First-principles data

orthorhombic MoMg2CaN4 (Pmn2_1, No. 31) was studied in r2SCAN, where its n (E ∥ a) equals 2.233, its n_b equals 2.186 and its refractive index for polarisation parallel to the c-axis equals 2.243.
Within r2SCAN, monoclinic SnAg2SrSe2S2 (C2, No. 5) is found to have a refractive index n for polarisation along θ = 53° from z, φ = 0° from x of 2.439, a refractive index n for polarisation along θ = 37° from z, φ = 180° from x of 2.684 and a n_b of 2.788.
trigonal SnGaInF6 (P3m1, No. 156) was studied in r2SCAN and r2SCAN+rVV10, where its refractive index n_⊥ for polarisation normal to c equals 1.801 and its refractive index for polarisation parallel to the c-axis equals 1.729.
Within r2SCAN, tetragonal Ca4AsPO (I4mm, No. 107) is found to have a refractive index n_⊥ for polarisation normal to c of 2.618 and a refractive index for polarisation parallel to the c-axis of 2.530.
Within r2SCAN and r2SCAN+rVV10, rhombohedral HfP2S6 (R3, No. 146) is found to have a refractive index n_⊥ for polarisation normal to c of 2.564 and a refractive index for polarisation parallel to the c-axis of 2.098.
Within r2SCAN, monoclinic ordered Mg0.5Zn0.5Se (Cm, No. 8) is found to have a refractive index n for polarisation along θ = 5° from z, φ = 0° from x of 2.262, a refractive index n for polarisation along θ = 85° from z, φ = 180° from x of 2.280 and a n_b of 2.295.
Within r2SCAN, BiVO4 (C2) is found to have a n_b of 2.006, a refractive index n for polarisation along θ = 43° from z, φ = 180° from x of 2.072 and a refractive index n for polarisation along θ = 47° from z, φ = 0° from x of 2.293. As measured, BiVO4 (phase not stated) has a refractive index of 2.45 (single crystal, at 670 nm, mean refractive index).
Within r2SCAN and r2SCAN+rVV10, monoclinic TlSbP2S6 (P2_1, No. 4) is found to have a n_b of 2.497, a refractive index n for polarisation along θ = 61° from z, φ = 180° from x of 2.533 and a refractive index n for polarisation along θ = 29° from z, φ = 0° from x of 2.687.
Within r2SCAN, ScAl7N8 (Cm) is found to have a refractive index n for polarisation along θ = 0° from z, φ = 0° from x of 2.111, a n_b of 2.112 and a n (E ∥ a) of 2.152.
wurtzite-derived ZnSiN2 was studied in r2SCAN, where its n (E ∥ a) equals 2.167, its n_b equals 2.196 and its refractive index for polarisation parallel to the c-axis equals 2.207. In the lab, ZnSiN2 (Pna21) shows a refractive index of 2.18 (film, at 676.4 nm, in the basal plane, TM guided mode, assumed to be n_y) and a refractive index of 2.205 (film, at 676.4 nm, along c, TE max guided mode, assumed to be n_z).
tetragonal ordered Hg0.25Cd0.75Te (I-42m, No. 121) was studied in r2SCAN, where its refractive index n_⊥ for polarisation normal to c equals 2.952 and its refractive index for polarisation parallel to the c-axis equals 2.947.
Within r2SCAN, Nd2(C3H2O6)3·6H2O (R32) is found to have a refractive index n_⊥ for polarisation normal to c of 1.550 and a refractive index for polarisation parallel to the c-axis of 1.518.
Within r2SCAN and r2SCAN+rVV10, tetragonal La2BaSe4 (I-42d, No. 122) is found to have a refractive index n_⊥ for polarisation normal to c of 2.742 and a refractive index for polarisation parallel to the c-axis of 2.702.
tetragonal ordered Mg0.5Hg0.25Zn0.25Se (I-42m, No. 121) was studied in r2SCAN and r2SCAN+rVV10, where its refractive index n_⊥ for polarisation normal to c equals 2.465 and its refractive index for polarisation parallel to the c-axis equals 2.375.
BaPdWO6 (P312) was studied in r2SCAN, where its refractive index n_⊥ for polarisation normal to c equals 2.431 and its refractive index for polarisation parallel to the c-axis equals 1.843.
triclinic MoNb12O33 (P1, No. 1) was studied in r2SCAN, where its refractive index n for polarisation along θ = 74° from z, φ = −167° from x equals 2.250, its refractive index n for polarisation along θ = 76° from z, φ = −73° from x equals 2.252 and its refractive index n for polarisation along θ = 22° from z, φ = 56° from x equals 2.283.